Computed values

## Rh₂WO₆ (Pbcn)
Boltzmann equation in r2SCAN+U results
wave-like tunneling fraction of the lattice thermal conductivity at room temperature from the Boltzmann transport equation with r2SCAN+U: 2.00 %
r2SCAN+U Boltzmann-transport phonon thermal conductivity anisotropy factor (highest/lowest direction) at room temperature: 1.60
r2SCAN+U BTE phonon thermal conductivity κ_ph in the direction of poorest heat conduction at room temperature: 14.83 W/m-K
mean relative phonon linewidth at room temperature (BTE, r2SCAN+U): 0.70 %
isotropically averaged lattice contribution to the thermal conductivity at room temperature (DFT+U, r2SCAN functional): 19.5 W/m-K